{"formula": "B-type Y2O3", "xc": "r²SCAN", "hole polaron binding energy (Fröhlich model) [meV]": 317, "Fröhlich binding energy for electrons [meV]": 210}
{"formula": "LaVO4", "sg": "P4/nbm", "xc": "r²SCAN", "hole polaron binding energy (Fröhlich model) [meV]": 281, "Fröhlich binding energy for electrons [meV]": 166}